DFT results

ScGaMoO6 (space group #102) / DFT-r2SCAN / max. thickness-shear k²: 4.7 % / maximum effective transverse piezoelectric coefficient e31,f: 1.57 C/m² / maximum piezoelectric energy-harvesting figure of merit (FOM): 6.1 GPa
Mn2VO3(PO4) (space group #8) / r2SCAN+U and HSE06 / max. thickness-shear k²: 37.9 % / maximum effective transverse piezoelectric coefficient e31,f: 2.44 C/m² / maximum piezoelectric energy-harvesting figure of merit (FOM): 32.3 GPa
Na2Mn2O3 (space group #96) / r2SCAN+U and HSE06 / max. thickness-shear k²: 0.0 % / maximum effective transverse piezoelectric coefficient e31,f: 0.01 C/m² / maximum piezoelectric energy-harvesting figure of merit (FOM): 0 GPa
Li3AlSiO5 (space group #33) / DFT-r2SCAN / max. thickness-shear k²: 9.5 % / maximum effective transverse piezoelectric coefficient e31,f: 0.68 C/m² / maximum piezoelectric energy-harvesting figure of merit (FOM): 7.0 GPa
CsC4O3SF9 (space group #4) / r2SCAN+rVV10 and r2SCAN / max. thickness-shear k²: 0.2 % / maximum effective transverse piezoelectric coefficient e31,f: 0.03 C/m² / maximum piezoelectric energy-harvesting figure of merit (FOM): 0.04 GPa
NaDyNiWO6 (space group #4) / r2SCAN+U and HSE06 / max. thickness-shear k²: 2.8 % / maximum effective transverse piezoelectric coefficient e31,f: 0.43 C/m² / maximum piezoelectric energy-harvesting figure of merit (FOM): 1.3 GPa
BeS (space group #160) / DFT-r2SCAN / max. thickness-shear k²: 0.9 % / maximum effective transverse piezoelectric coefficient e31,f: 0.23 C/m² / maximum piezoelectric energy-harvesting figure of merit (FOM): 0.85 GPa
Cu2WSe4 (space group I-42m) / r2SCAN+rVV10 and r2SCAN / max. thickness-shear k²: 0.4 % / maximum effective transverse piezoelectric coefficient e31,f: 0.06 C/m² / maximum piezoelectric energy-harvesting figure of merit (FOM): 0.06 GPa
Zr2FePdSb2 (space group #122) / DFT-r2SCAN / max. thickness-shear k²: 2.4 % / maximum effective transverse piezoelectric coefficient e31,f: 0.91 C/m² / maximum piezoelectric energy-harvesting figure of merit (FOM): 3.1 GPa
Cu2C5NH4SBr (space group Pc) / DFT-r2SCAN / max. thickness-shear k²: 1.6 % / maximum effective transverse piezoelectric coefficient e31,f: 0.19 C/m² / maximum piezoelectric energy-harvesting figure of merit (FOM): 0.81 GPa